Calculated properties

Compound & Space group & Functional & Volume at 300 K with vibrations by r2SCAN [Å³ per atom] \\
\hline
Ca3YZn4 & No. 123 & r2SCAN, at 300 K with vibrations & 24.33 \\
Cs4MgBi2 & No. 14 & r2SCAN, at 300 K with vibrations & 55.50 \\